Calculated properties

Pmn21 Cu2ZnSiS4(010) on P-3m1 Ge2Sb2Te5(0001) / r2SCAN+rVV10 / work of interfacial separation 0.285 J/m2 / minimum interfacial distance 3.50 angstrom / interface dipole potential step ΔV 0.0623 eV